1. Br8 Cs1 Mn2 Pd1 (space group P-1, no. 2): DFT-HSE06 largest sphere-integrated Mn moment magnitude 4.36 μB, largest sphere-integrated Pd moment magnitude 0.50 μB, largest sphere-integrated Br moment magnitude 0.11 μB
2. K3Li2F6 (space group Fmmm): DFT-HSE06 largest sphere-integrated F moment magnitude 0.25 μB
3. BaZn2F7 (space group P21/c): DFT-HSE06 largest sphere-integrated Zn moment magnitude 0.24 μB, largest sphere-integrated F moment magnitude 0.18 μB
4. Ca1 F4 V1 (space group C2/c, no. 15): DFT-HSE06 largest sphere-integrated V moment magnitude 2.22 μB
5. TlPdTc2O8 (space group P-1): DFT-HSE06 largest sphere-integrated Pd moment magnitude 0.51 μB
6. CuC2O4·3H2O (space group Pcca, no. 54): DFT-HSE06 largest sphere-integrated Cu moment magnitude 0.80 μB
7. Ir2 Mg1 O6 (space group P42/mnm, no. 136): DFT-HSE06 largest sphere-integrated Ir moment magnitude 0.74 μB
8. Ag1 S4 Sn1 Ti1 (space group Imma, no. 74): DFT-HSE06 largest sphere-integrated Ti moment magnitude 0.60 μB